First-principles data

Cr4MoCAs4 (space group P3m1) by SCAN => cell volume V (10 atoms) 128.4 Å³
huntite-type yttrium aluminum borate by rVV10 => volume of the conventional unit cell (hexagonal axes) 556.2 Å³, number of formula units Z 3
scandium(III) oxide (space group Immm) by PBEsol => conventional cell volume 123.7 Å³, number of formula units Z 2
WMoO6 (space group P2_1) by PET-MAD-S 1.6 (machine-learned potential) => unit cell volume 219.3 Å³, number of atoms in the cell 16
BaCoS2 (space group Pmmn) by r2SCAN => cell volume 182.9 Å³, number of atoms in the cell 8, volume per atom 22.86 Å³
Ti2Ta2Mn (space group Fmmm) by HSE06 => conventional cell volume 319.5 Å³, number of atoms in the cell 20
NbAl2 (space group Pmmn) by HSE06 => unit cell volume 101.6 Å³, number of formula units Z 2
diantimony trioxide (space group P2_1/m) by r2SCAN+rVV10 => conventional cell volume (Z = 2) 165.8 Å³
Li3Ni4FeO8 (space group P-1) by r2SCAN+U => unit cell volume 140.5 Å³, number of atoms in the cell 16
MgGaTlSe2Te2 (space group C2) by HSE06 => cell volume (14 atoms) 434.9 Å³
HfZnAl (space group Imma) by PBEsol => unit cell volume 195.2 Å³, number of formula units Z 4, volume per atom 16.27 Å³
Y4PtTe3 (space group Cmmm) by r2SCAN => cell volume 459.6 Å³, number of formula units Z 2